Calculated properties

crystal, space group, method, remark, result
RhCuGe, P4/nmm, DFT (r2SCAN), -, elastic tensor component C11 236 GPa; elastic tensor component C12 184 GPa; elastic tensor component C13 133 GPa; elastic tensor component C33 306 GPa; elastic tensor component C44 65.0 GPa; elastic tensor component C66 99.5 GPa
Ba2Sc2O5, P4/mmm, DFT (r2SCAN), -, elastic tensor component C11 177 GPa; elastic tensor component C12 140 GPa; elastic tensor component C13 66.8 GPa; elastic tensor component C33 166 GPa; elastic tensor component C44 54.3 GPa; elastic tensor component C66 98.8 GPa
monoclinic CsC₂AsH₆Se₂, "C2/c, #15", DFT (r2SCAN), elastically unstable, elastic tensor component C44 2.4 GPa; elastic tensor component C55 3.6 GPa; elastic tensor component C66 3.4 GPa; elastic tensor component C15 -1.5 GPa; elastic tensor component C25 -1.1 GPa; elastic tensor component C35 -1.2 GPa
Hf3Zr3AlSb2, P-62m, DFT (r2SCAN), -, elastic tensor component C11 205 GPa; elastic tensor component C12 90.7 GPa; elastic tensor component C13 81.9 GPa; elastic tensor component C33 151 GPa; elastic tensor component C44 68.1 GPa
orthorhombic CaBi₄Ti₄O₁₅, "Cmc2₁, #36", DFT (r2SCAN), -, elastic tensor component C44 43.8 GPa; elastic tensor component C55 65.4 GPa; elastic tensor component C66 75.0 GPa
triclinic Gd₇CoI₁₂, "P1, #1", r2SCAN+rVV10, -, elastic tensor component C45 1.6 GPa; elastic tensor component C46 -0.1 GPa; elastic tensor component C56 0.3 GPa
Ni3Ti3Te2O16, Cm, r2SCAN+U, -, elastic tensor component C46 -4.0 GPa
trigonal La₂Cu₇Al₁₂, "P3̄, #147", DFT (r2SCAN), -, elastic tensor component C15 8.8 GPa